Computed values

PBEsol predicts that CaMn2P2 (P2_1/m) (remark: doubtful) has a cell volume V of 152.0 Å³ and a number of formula units Z of 2.
PET-MAD-S 1.6 (machine-learned potential) gives B4P2AsSb (R3m) a cell volume V (hexagonal axes) of 329.3 Å³ and a number of formula units Z of 3.